Computed values

Within r2SCAN, MgP [P42/mnm] is found to have an electron effective mass for density of states calculations of 0.81 m0, an effective density of states for electrons at T = 300 K of 1.8e+19 per cm³, a CB1–CB2 separation of 1.24 eV, a hole eff. mass of 0.48 m0, an effective hole mass for density of states calculations of 2.5 m0 and an effective valence band density of states (300 K) of 9.7e+19 per cm³.
C5H6Br2N2 [#64] was studied in r2SCAN+rVV10, where its electron effective mass for density of states calculations equals 6.9 m0, its effective density of states for electrons at T = 300 K equals 4.6e+20 per cm³, its CB1–CB2 separation equals 0.00 eV, its hole eff. mass equals 3.0 m0, its effective hole mass for density of states calculations equals 5.6 m0 and its effective valence band density of states (300 K) equals 3.4e+20 per cm³.
Within r2SCAN+U, Cs3MnO4 [#44] is found to have an electron effective mass for density of states calculations of 8.9 m0, an effective density of states for electrons at T = 300 K of 6.7e+20 per cm³, an E(next same-spin CB) − E(lowest CB) of 0.02 eV, a ΔE from CBM to opposite-spin CBM of 0.58 eV, a hole eff. mass of 10 m0 and an effective hole mass for density of states calculations of 10 m0.
K3PuCl6 [#148] was studied in r2SCAN+rVV10, where its electron effective mass for density of states calculations equals 14 m0, its effective density of states for electrons at T = 300 K equals 1.2e+21 per cm³, its E(next same-spin CB) − E(lowest CB) equals 0.04 eV, its ΔE from CBM to opposite-spin CBM equals 1.66 eV, its effective hole mass for density of states calculations equals 15 m0 and its effective valence band density of states (300 K) equals 1.4e+21 per cm³.
Within r2SCAN, AmOF [#166] is found to have an electron effective mass for density of states calculations of 13 m0, an effective density of states for electrons at T = 300 K of 1.1e+21 per cm³, an E(next same-spin CB) − E(lowest CB) of 2.11 eV, a hole eff. mass of 14 m0, an effective hole mass for density of states calculations of 21 m0 and an effective valence band density of states (300 K) of 2.4e+21 per cm³.
Within r2SCAN, Ag3Ga(PO4)2 [C2/m] is found to have an electron effective mass for density of states calculations of 0.51 m0, an effective density of states for electrons at T = 300 K of 9.1e+18 per cm³, a CB1–CB2 separation of 2.55 eV, a hole eff. mass of 4.1 m0, an effective hole mass for density of states calculations of 8.3 m0 and an effective valence band density of states (300 K) of 6e+20 per cm³.
Li6NiF8 [#225] was studied in r2SCAN+U, where its electron effective mass for density of states calculations equals 9.8 m0, its effective density of states for electrons at T = 300 K equals 7.7e+20 per cm³, its E(next same-spin CB) − E(lowest CB) equals 0.01 eV, its hole eff. mass equals 5.3 m0, its effective hole mass for density of states calculations equals 6.6 m0 and its effective valence band density of states (300 K) equals 4.3e+20 per cm³.
Within r2SCAN+rVV10, Hg3TeS2F6 [#164] is found to have an electron effective mass for density of states calculations of 4.0 m0, an effective density of states for electrons at T = 300 K of 2e+20 per cm³, a CB1–CB2 separation of 1.47 eV, a hole eff. mass of 1.7 m0, an effective hole mass for density of states calculations of 2.6 m0 and an effective valence band density of states (300 K) of 1.1e+20 per cm³.
Within r2SCAN+rVV10, C20H16FeN6O10 [#2] is found to have an electron effective mass for density of states calculations of 3.1 m0, an effective density of states for electrons at T = 300 K of 1.4e+20 per cm³, an E(next same-spin CB) − E(lowest CB) of 0.12 eV, a ΔE from CBM to opposite-spin CBM of 0.04 eV, an effective hole mass for density of states calculations of 12 m0 and an effective valence band density of states (300 K) of 1e+21 per cm³.